Q: What does r2SCAN+U give for LuV2O6 (P-1) (at 600 K)?
A: The frequency below which heat is carried (50%) is 56 cm-1 and the frequency below which heat is carried (90%) is 383 cm-1.

Q: What does r2SCAN+U give for Co2GeO4 (#166) (temperature: 600 K)?
A: The frequency below which heat is carried (50%) is 81 cm-1 and the frequency below which heat is carried (90%) is 193 cm-1.

Q: What does r2SCAN+rVV10 give for the barium strontium magnesium arsenide BaSrMgAs2 (#36) (temperature: 300 K)?
A: The frequency below which heat is carried (50%) is 39 cm-1 and the frequency below which heat is carried (90%) is 99 cm-1.

Task: estimate the r2SCAN result for the strontium calcium fluoride SrCaF2 (#166) (temperature: 300 K).
Answer: frequency below which heat is carried (50%) 55 cm-1 and frequency below which heat is carried (90%) 134 cm-1

Task: estimate the r2SCAN result for scheelite-type NaReO4 (temperature: 300 K).
Answer: frequency below which heat is carried (50%) 45 cm-1

Q: What does r2SCAN give for NaBa2IO6 (#225) (temperature: 600 K)?
A: The frequency below which heat is carried (50%) is 62 cm-1 and the frequency below which heat is carried (90%) is 167 cm-1.

Q: What does r2SCAN+U give for the nickel tin oxide NiSnO3 (#161) (temperature: 300 K)?
A: The frequency below which heat is carried (50%) is 69 cm-1 and the frequency below which heat is carried (90%) is 172 cm-1.

Task: estimate the r2SCAN+U result for Ca2CrTaO6 (P21/c) (at 300 K).
Answer: frequency below which heat is carried (50%) 72 cm-1 and frequency below which heat is carried (90%) 210 cm-1

Task: estimate the r2SCAN result for Hf2O(PO4)2 (Cmce) (at 300 K).
Answer: frequency below which heat is carried (50%) 61 cm-1 and frequency below which heat is carried (90%) 175 cm-1